La₂NbRh₄As₃ (P4̄m2, tetragonal) by DFT (r2SCAN) => E_f -0.99 eV/atom
Rb₂Co(SeO₄)₂·6H₂O (P2₁/c, monoclinic) by r2SCAN+U => Co NQCC (absolute value) 106 MHz, position of the highest-frequency peak in the cobalt NQR spectrum 22.5 MHz, main component V_zz of the EFG tensor at Se -1.53 ×10²¹ V/m², EFG asymmetry parameter η at the Se site 0.76
Ce₃NpO₈ (R3̄m, rhombohedral) by DFT (r2SCAN) => effective mass of conduction electrons within the a–b plane 12 m_0, m_e*[001] 17 m_0
Ag2CdGeTe3Se (Cm), holes by r2SCAN with spin–orbit coupling (remark: The undoped crystal's own electrons and holes change the coefficient by 10 μV/K or more up to 10¹⁸ per cm³ at 300 K, up to 10¹⁹ at 600 K and up to 10²⁰ at 900 K, and the second set's often at heavier doping and lower temperature too. Those values, of which some even have their sign reversed, hang on the gap, and on giving electrons and holes the same relaxation time. r2SCAN usually makes a gap too narrow. HSE06 gives these bands a gap of 0.50 eV) => Seebeck coefficient at 900 K and a carrier concentration of 1e+18 cm⁻³ -72 μV/K, Seebeck coefficient at 900 K and a carrier concentration of 1e+19 cm⁻³ 19 μV/K, Seebeck coefficient at 900 K and a carrier concentration of 1e+20 cm⁻³ 243 μV/K, Seebeck coefficient at 900 K and a carrier concentration of 1e+21 cm⁻³ 126 μV/K
MgTiN2 (I41/amd), (001) surface, ending in N over MgTi by DFT (r2SCAN) => half the trace of the surface stress tensor (tensile positive) 3.8 N/m
zircon-type YbAsO₄, uniaxial strain ∥ [001]: +1.5% by MS0 => CBM effective mass 0.42 m_0
CaRhPtGe₂ (I4̄m2, tetragonal) by DFT (r2SCAN) => main component V_zz of the EFG tensor at Ge 2.83 ×10²¹ V/m², EFG asymmetry parameter η at the Ge site 0.97, Ge NQCC (absolute value) 13.4 MHz, position of the highest-frequency peak in the germanium NQR spectrum 2.06 MHz
K₅PdAuO₂ (P4/mmm, tetragonal) by r2SCAN with spin–orbit coupling => band gap E_g including spin-orbit coupling (r2SCAN) 0.13 eV